DFT results

Q: What does HSE06 give for monoclinic CdCu2SiSe2Te2 (C2, no. 5)?
A: The formation energy per atom is -0.4 eV atom⁻¹.